PBEsol+DMFT at 600 K, paramagnetic predicts that monoclinic IrO5V [C2/c, #15] has a m*/m_DFT from DMFT of 1.00, a DMFT Sommerfeld coefficient per mole of formula units of 2.7 mJ/(mol K²), a largest instantaneous local magnetic moment along one axis from DMFT of 1.48 μ_B, a maximum single-axis long-lived local moment of the paramagnetic phase from DMFT of 0.03 μ_B and a PM-phase electronic gap within DMFT of 0.0 eV.